First-principles data

At the HSE06 with spin–orbit coupling level, electrons in AsP3 [Cm] shows a Seebeck coefficient at 900 K (doping 1e+18 per cm³) of -204 μV/K, a Seebeck coefficient at 900 K (doping 1e+19 per cm³) of -379 μV/K, a Seebeck coefficient at 900 K (doping 1e+20 per cm³) of -272 μV/K and a Seebeck coefficient at 900 K (doping 1e+21 per cm³) of -110 μV/K.

According to r2SCAN with spin–orbit coupling, n-type conduction in KBePO4 (potassium beryllium phosphate) [Pna2_1] has a Seebeck coefficient at 900 K (doping 1e+18 per cm³) of -561 μV/K, a Seebeck coefficient at 900 K (doping 1e+19 per cm³) of -364 μV/K and a Seebeck coefficient at 900 K (doping 1e+20 per cm³) of -178 μV/K.

According to HSE06 with spin–orbit coupling, electrons in BaTi4(PO4)6 [R-3] (remark: The electrons are so heavy that they may hop rather than move in bands, which the calculation assumes) has a Seebeck coefficient at 900 K (doping 1e+18 per cm³) of -876 μV/K, a Seebeck coefficient at 900 K (doping 1e+19 per cm³) of -677 μV/K, a Seebeck coefficient at 900 K (doping 1e+20 per cm³) of -479 μV/K and a Seebeck coefficient at 900 K (doping 1e+21 per cm³) of -281 μV/K.

According to r2SCAN with spin–orbit coupling, electrons in SmBi [Fm-3m] (remark: The undoped crystal's own electrons and holes change the coefficient by 10 μV/K or more up to 10²¹ per cm³ at 300 K, up to 10²¹ at 600 K and up to 10²¹ at 900 K, and the second set's often at heavier doping and lower temperature too. Those values hang on the overlap, and on giving electrons and holes the same relaxation time. r2SCAN can close a real gap. In the DFT code and without spin-orbit coupling, HSE06 gives these bands no gap) has a Seebeck coefficient at 900 K (doping 1e+18 per cm³) of -22 μV/K, a Seebeck coefficient at 900 K (doping 1e+19 per cm³) of -22 μV/K, a Seebeck coefficient at 900 K (doping 1e+20 per cm³) of -23 μV/K and a Seebeck coefficient at 900 K (doping 1e+21 per cm³) of -29 μV/K.